[HSEsol] Ta5Lu17Pb2O42 in P1: cell volume V (66 atoms) = 830.9 Å³, volume per atom = 12.59 Å³
[r²SCAN] Pt7Ag in Fm-3m: cell volume (Z = 4) = 493.5 Å³
[rev-vdW-DF2] Mo3WS4Te4 in P-6m2: unit cell volume = 255.9 Å³, number of atoms in the cell = 12
[r²SCAN] FeMg2NdO6 in Pc: volume of the conventional unit cell (20 atoms) = 210.6 Å³
[mBEEF] wurtzite cadmium(II) selenide in P6_3mc: volume of the conventional unit cell (4 atoms) = 117.3 Å³
[r²SCAN] ZnSr2O3 in Immm: unit cell volume (Z = 2) = 175.8 Å³
[GGA-PBEsol] InSc2YN4 in P1: unit-cell volume = 197.6 Å³, number of formula units Z = 2
[PW91] NiPd2PtSi4 in Pm: unit-cell volume = 117.0 Å³, number of formula units Z = 1
[r2SCAN+D3(BJ)+SOC] InZnRbBr6 in P312: unit-cell volume (9 atoms) = 306.4 Å³
[r²SCAN] Fe3Mn in Pm-3m: volume of the unit cell = 47.32 Å³, number of atoms in the cell = 4
[PBEsol+D3(BJ)] delafossite CuLaO2 in R-3m: volume of the unit cell (hexagonal axes) = 209.3 Å³, number of formula units Z = 3
[GGA-PBEsol] LiNbO3-type FeTiO3: volume of the unit cell (hexagonal axes, Z = 6) = 303.2 Å³
[DFT-LDA] elemental bismuth (Bi) in Fmmm: unit cell volume = 258.1 Å³, number of atoms in the cell = 8, volume per atom = 32.26 Å³
[r²SCAN] potassium tetraperoxovanadate(V) (K3V(O2)4) in I-42m: unit cell volume (Z = 2) = 341.0 Å³
[r²SCAN] InZn5Rh6 in Immm: unit cell volume (24 atoms) = 331.9 Å³
[r²SCAN] CuLi2SiO4 in C2/c: unit-cell volume (Z = 4) = 325.8 Å³